DFT results

According to rev-vdW-DF2, orthorhombic Hf5SbTe4 (space group Amm2, orthorhombic) has a volume of 23.4 Å³/atom. At the PET-OMat-S (machine-learned potential) level, trigonal AlGaNAs (space group P3m1, trigonal) shows a volume of 16.5 Å³/atom.